With optB88-vdW, we obtain for 3R-TaS2 (R3m) a barrier to sliding of 1.32 meV/Å² and a barrier to sliding, at the harder gap if there are two of 1.32 meV/Å².